DFT results

Formula & Space group & Case & Theory & Remark & S (600 K, doping 1e+18 cm⁻³) [uV/K] & S (600 K, doping 1e+19 cm⁻³) [uV/K] & S (600 K, doping 1e+20 cm⁻³) [uV/K] & S (600 K, doping 1e+21 cm⁻³) [uV/K] \\
\hline
Li$_2$PtH$_6$ (lithium hexahydridoplatinate(IV)) & No. 225 & free carriers (electrons) & r2SCAN with spin–orbit coupling & - & -564 & -367 & -180 & -52 \\
Rh$_3$LaSi$_2$ & No. 191 & free carriers (electrons) & r2SCAN with spin–orbit coupling & The undoped crystal's own electrons and holes change the coefficient by 10 μV/K or more up to 10²¹ per cm³ at 300 K, up to 10²¹ at 600 K and up to 10²¹ at 900 K, and the second set's often at heavier doping and lower temperature too. Those values, of which some even have their sign reversed, hang on the overlap, and on giving electrons and holes the same relaxation time & 0 & 0 & 0 & -3 \\
wittichenite-type Cu$_3$SbS$_3$ & - & positive charge carriers (holes) & HSE06 with spin–orbit coupling & - & 695 & 497 & 303 & 130 \\
Ba(BF4)F & Pmn21 & holes & HSE06 with spin–orbit coupling & The holes are so heavy that they may hop rather than move in bands, which the calculation assumes & 865 & 667 & 468 & 267 \\
Bi$_4$Sc$_2$Sr$_3$ & No. 12 & positive charge carriers (holes) & r2SCAN with spin–orbit coupling & The undoped crystal's own electrons and holes change the coefficient by 10 μV/K or more up to 10¹⁸ per cm³ at 300 K, up to 10²⁰ at 600 K and up to 10²⁰ at 900 K, and the second set's often at heavier doping and lower temperature too. Those values hang on the gap, and on giving electrons and holes the same relaxation time. r2SCAN usually makes a gap too narrow & 148 & 173 & 200 & 65 \\
AlPO$_4$ (aluminum orthophosphate) & No. 82 & positive charge carriers (holes) & r2SCAN with spin–orbit coupling & The holes are so heavy that they may hop rather than move in bands, which the calculation assumes & 868 & 670 & 472 & 277 \\
IrTaO4 & I41md & electrons & r2SCAN with spin–orbit coupling & The undoped crystal's own electrons and holes change the coefficient by 10 μV/K or more up to 10¹⁸ per cm³ at 900 K, and the second set's often at heavier doping and lower temperature too. Those values hang on the gap, and on giving electrons and holes the same relaxation time. r2SCAN usually makes a gap too narrow. HSE06 gives these bands a gap of 2.34 eV & -717 & -519 & -323 & -152 \\
K$_3$VO$_8$C & No. 8 & free carriers (electrons) & HSE06 with spin–orbit coupling & The electrons are so heavy that they may hop rather than move in bands, which the calculation assumes & -777 & -579 & -380 & -176 \\